crystal & space group & case & functional & average nearest-neighbour interatomic distance [Å] & average nearest-neighbor distance at the 12-coordinate Mo site [Å] \\
\hline
tetragonal molybdenum nickel silicide MoNiSi2 & #129 & at the lattice parameters of TiNiSi2 & DFT (r2SCAN) & 2.411 & 2.723 \\